Computed values

an optimally tuned hybrid (PBE-based, with a spin-orbit correction) predicts that Ba5Nb4O15 (space group P-3m1) has an offset of the lowest direct gap above the band gap, calculated with the optimally tuned hybrid of 0.03 eV.
an optimally tuned hybrid (PBE-based, with a spin-orbit correction) predicts that orthorhombic bismuth selenide has an offset of the lowest direct gap above the band gap, calculated with the optimally tuned hybrid of 0.00 eV.